DFT results

compound  symmetry  method  Fermi velocity [10⁵ m/s]
TlOsPr₄  F-43m  r²SCAN  2.47